TASK predicts that tetragonal ordered Cd0.5Zn0.5Se in #115 has a calculated TASK lowest direct band gap minus fundamental band gap of 0.00 eV.
TASK predicts that zinc-blende CdS in #216 has a calculated TASK lowest direct band gap minus fundamental band gap of 0.00 eV.